Simulation summary

KCuNiF₆ [F4̄3m] by hybrid DFT (HSE06) => calculated least direct gap 2.90 eV, density 3.87 g/cm³, energy above competing phases 38 meV/atom
YInCl₄ [C2/c] by hybrid DFT (HSE06) => calculated least direct gap 4.21 eV, calculated band gap with spin-orbit coupling 4.11 eV
K2GeTe3O12 [R-3m] by hybrid DFT (HSE06) => calculated least direct gap 2.94 eV, calculated band gap with spin-orbit coupling 2.70 eV, calculated least direct gap with spin-orbit coupling 2.95 eV
Mg₂TaN₃ [Cmc2₁] by DFT (r2SCAN) => calculated least direct gap 3.56 eV, calculated band gap with spin-orbit coupling 3.38 eV
indium fluoride [R3̄c], geometry: r2SCAN by evGW0 => calculated least direct gap 9.11 eV; vs experiment: band gap = 8.2 eV
LaRuSiO₅ [P2₁], spin polarisation off by DFT (r2SCAN) => calculated least direct gap 0.65 eV
KI [Fm-3m] by DFT (r2SCAN) => calculated least direct gap 4.58 eV; vs experiment: band gap = 6.3 eV
gold(I) iodide [Cmme] by hybrid DFT (HSE06) => calculated least direct gap 2.73 eV, calculated band gap with spin-orbit coupling 1.67 eV, calculated least direct gap with spin-orbit coupling 2.50 eV